First-principles data

| Crystal | Space group | Functional | Result |
|---|---|---|---|
| cubic perovskite BaSnO3 | - | r2SCAN | conventional cell volume (5 atoms) 70.72 Å³; volume per atom 14.14 Å³ |
| LaFe4Al8 | P1, no. 1 | r2SCAN | conventional cell volume (Z = 2) 400.4 Å³ |
| cubic SrNbO3 | - | PBE | conventional cell volume 67.07 Å³; number of atoms in the cell 5 |
| Heusler Ni2VGa | - | rev-vdW-DF2 | conventional cell volume (16 atoms) 192.0 Å³ |
| In7N3Sb4 | R3 | HISS+SOC | conventional cell volume (hexagonal axes) 1006 Å³; number of formula units Z 3 |
| Sn2SiGeO8 | Immm, no. 71 | r2SCAN+rVV10 | conventional cell volume (24 atoms) 245.6 Å³; volume per atom 10.23 Å³ |
| MoAgSi2 | Pmmn, no. 59 | r2SCAN | conventional cell volume 122.7 Å³; number of atoms in the cell 8; volume per atom 15.34 Å³ |
| double perovskite Ca2CrOsO6 | - | r2SCAN+rVV10 | conventional cell volume 220.6 Å³; number of formula units Z 2; volume per atom 11.03 Å³ |